## GeSe2F5 (C2/m)
r2SCAN+rVV10 results
Ge 4s partial density of states at the Fermi level per eV per Ge atom: 0.00
Ge 4p partial density of states at the Fermi level per eV per Ge atom: 0.001
Se 4p partial density of states at the Fermi level per eV per Se atom: 0.45
F 2p partial density of states at the Fermi level per eV per F atom: 0.007